Computed values

MoAl5 in P6_322, #182 by r²SCAN+rVV10 → E_f -0.27 eV/atom
Ca2Ni3ZnGe4 in P-4m2, #115 by r2SCAN → hyperbolic spectral bandwidth Δ(ħω) 0.00 eV, mean imaginary part of the interband dielectric function from 800 to 2500 nm 31
GeO2, Ag migration by the interstitial mechanism, rutile, charge +2, unpaired electrons: 1 by r2SCAN (remark: this method missed its lab check) → migration energy barrier in the [0 0 1] direction 0.31 eV
Rh8Zn3Si5 in R3, #146, (0001) slab by r2SCAN → surface energy γ 1.80 J/m2
Ba2AuTe2F2 in P-4m2, #115 by r²SCAN+rVV10 → Te 5p electron count per atom (filled states) 4.8, centroid of the occupied Te 5p PDOS (E_F = 0) -1.97 eV, F 2p electron count per atom (filled states) 5.7, centroid of the occupied F 2p PDOS (E_F = 0) -5.07 eV
Ti4Ni15Sb in P4/m by r2SCAN → E_f -0.38 eV/atom
wurtzite zinc oxide in P6_3mc, #186, silicon-on-oxygen substitution by r²SCAN with HSE06 band edges (remark: further charges may be stable) → PL FWHM (300 K, hole capture, initial charge +2) 0.52 eV
V5C4 in I4/m, #87 by PBEsol → E_f -0.60 eV/atom
K2AuCl4 in P4/mmm, #123 by r²SCAN+rVV10 → antiferromagnetic ordering temperature 85 K, mean-field ordering temperature 140 K, Curie–Weiss θ -140 K, energy width of the spin-wave spectrum 73 meV, speed of the fastest magnons 55 km s⁻¹, slowest magnon speed 9.6 km s⁻¹
sillenite-type Bi12GeO20 by HSEsol → shear modulus of a randomly oriented polycrystal 35.5 GPa, isotropic modulus of elasticity E 90.2 GPa, aggregate Poisson's ratio 0.271, c11 137 GPa, c12 30.2 GPa, c13 30.2 GPa [experiment: shear modulus 32 GPa, Young's modulus 82 GPa, Poisson's ratio 0.28, C11 128 GPa (single crystal, constant electric field), C12 30.5 GPa (single crystal, constant electric field)]
rubidium hexafluorotitanate in P6_3mc, #186 by r2SCAN → longitudinal piezoelectric e constant maximised over direction 0.11 C/m2, piezoelectric coefficient d_33 maximized over crystal orientation 2.2 pC/N, highest shear-mode piezoelectric charge coefficient 1.3 pC/N, magnitude of the hydrostatic piezoelectric coefficient d_h 4.0 pC/N, longitudinal piezoelectric g constant maximised over direction 39.0 mV m/N, highest electromechanical coupling constant K² (thickness mode) 0.6 %
HoMn4Al8 in I4/mmm, #139 by r2SCAN → Ho 5d electron count per atom (filled states) 2.4, centroid of the occupied Ho 5d PDOS (E_F = 0) -2.52 eV, Mn 3d electron count per atom (filled states) 5.9, centroid of the occupied Mn 3d PDOS (E_F = 0) -2.39 eV, Al 3p electron count per atom (filled states) 2.3, centroid of the occupied Al 3p PDOS (E_F = 0) -3.65 eV
BiSF in P6_3mc, #186 by rev-vdW-DF2 → bulk modulus B 53 GPa
VCuAl in I4mm, #107, at the lattice parameters of TaCuAl by r2SCAN (remark: doubtful) → ρ_ab (phonon-limited, 300 K) 54.83 μΩ·cm, ρ_c (phonon-limited, 300 K) 169.3 μΩ·cm, electron-phonon coupling parameter 0.718, mean free path of electrons at 300 K 3.207 nm
ZnSe(001) with an Y3Si5 overlayer by r2SCAN → interfacial energy σ -0.855 J/m2
lanthanum borogermanate in P3_1, #144, hydrogen interstitial, growth conditions giving the lowest defect formation energy by r²SCAN with HSE06 band edges (remark: further charges may be stable) → formation energy in the +1 charge state with the Fermi level at the valence band maximum -1.75 eV, formation energy in the -1 charge state with the Fermi level at the valence band maximum 5.24 eV